First-principles data

compound  space group  theory  result
tetragonal Ag2AlBSe4  I-4  DFT-r2SCAN  magnetic moment 0.00 μB per formula unit
orthorhombic CsSrAsSe4  P212121  r²SCAN+rVV10  net magnetic moment per formula unit 0.00 μB
Li3ZnInSi2  Pmm2  r²SCAN+rVV10  magnetic moment per formula unit 0.00 μB
D03 triiron silicide  -  DFT (LDA)  total spin moment per formula unit 4.32 μB